Simulation summary

We ran r²SCAN+rVV10 on triclinic F10 Nb1 Sb1 (P-1, No. 2) and found that its rms vibrational amplitude of Nb in the a direction at 298 K is 0.116 Å, its rms displacement u_rms of Nb along [010] at T = 298 K is 0.132 Å, its square root of the c-axis mean-square displacement (MSD) of Nb at 298 K is 0.142 Å, its rms vibrational amplitude of Sb in the a direction at 298 K is 0.118 Å, its rms displacement u_rms of Sb along [010] at T = 298 K is 0.129 Å and its square root of the c-axis mean-square displacement (MSD) of Sb at 298 K is 0.139 Å.
When monoclinic MnV₂O₆ (manganese metavanadate) (C2/c, No. 15) is calculated with r²SCAN+U, the rms vibrational amplitude of O in the a direction at 298 K is 0.119 Å, the rms displacement u_rms of O along [010] at T = 298 K is 0.157 Å and the square root of the c-axis mean-square displacement (MSD) of O at 298 K is 0.122 Å.
When rhombohedral Ca2 Mn1 O6 W1 (R3, No. 146) is calculated with r²SCAN+U, the square root of the c-axis mean-square displacement (MSD) of O at 298 K is 0.096 Å and the rms thermal displacement of O atoms normal to the c axis at 298 K is 0.086 Å.
We ran r²SCAN on orthorhombic O6 Ta1 Tl1 W1 (Ima2, No. 46) and found that its rms vibrational amplitude of W in the a direction at 298 K is 0.074 Å, its rms displacement u_rms of W along [010] at T = 298 K is 0.069 Å, its square root of the c-axis mean-square displacement (MSD) of W at 298 K is 0.066 Å, its rms vibrational amplitude of O in the a direction at 298 K is 0.090 Å, its rms displacement u_rms of O along [010] at T = 298 K is 0.092 Å and its square root of the c-axis mean-square displacement (MSD) of O at 298 K is 0.092 Å.
We ran r²SCAN+U on triclinic K₂Co(SeO₄)₂·2H₂O (P-1, No. 2) and found that its rms vibrational amplitude of K in the a direction at 298 K is 0.162 Å, its rms displacement u_rms of K along [010] at T = 298 K is 0.126 Å, its square root of the c-axis mean-square displacement (MSD) of K at 298 K is 0.148 Å, its rms vibrational amplitude of Co in the a direction at 298 K is 0.092 Å, its rms displacement u_rms of Co along [010] at T = 298 K is 0.106 Å and its square root of the c-axis mean-square displacement (MSD) of Co at 298 K is 0.108 Å.
We ran r²SCAN on tetragonal SrFe₂As₂ (Sr-122) (I4/mmm, No. 139) and found that its square root of the c-axis mean-square displacement (MSD) of Sr at 298 K is 0.121 Å, its rms thermal displacement of Sr atoms normal to the c axis at 298 K is 0.101 Å, its square root of the c-axis mean-square displacement (MSD) of Fe at 298 K is 0.102 Å, its rms thermal displacement of Fe atoms normal to the c axis at 298 K is 0.089 Å, its square root of the c-axis mean-square displacement (MSD) of As at 298 K is 0.095 Å and its rms thermal displacement of As atoms normal to the c axis at 298 K is 0.092 Å.
We ran r²SCAN+rVV10 on NiBi2 (C2/m) and found that its rms vibrational amplitude of Ni in the a direction at 298 K is 0.117 Å, its rms displacement u_rms of Ni along [010] at T = 298 K is 0.091 Å, its square root of the c-axis mean-square displacement (MSD) of Ni at 298 K is 0.112 Å, its rms vibrational amplitude of Bi in the a direction at 298 K is 0.105 Å, its rms displacement u_rms of Bi along [010] at T = 298 K is 0.104 Å and its square root of the c-axis mean-square displacement (MSD) of Bi at 298 K is 0.108 Å.
We ran r²SCAN on orthorhombic B3 Nb2 (Cmcm, No. 63) and found that its rms vibrational amplitude of Nb in the a direction at 298 K is 0.048 Å, its rms displacement u_rms of Nb along [010] at T = 298 K is 0.044 Å, its square root of the c-axis mean-square displacement (MSD) of Nb at 298 K is 0.044 Å, its rms vibrational amplitude of B in the a direction at 298 K is 0.062 Å, its rms displacement u_rms of B along [010] at T = 298 K is 0.059 Å and its square root of the c-axis mean-square displacement (MSD) of B at 298 K is 0.057 Å.